compound; space group; theory; cell volume V (Z = 2) [Å³]
VWO₅; Pmn2₁; GGA-PBE; 184.6